Computed values

We ran r2SCAN+rVV10 on C16H16N2O5S (space group P21) and found that its E_above_hull is 250 meV atom⁻¹, its cohesive energy is 4.93 eV per atom and its ρ$_{calc}$ is 1.54 g/cm^3.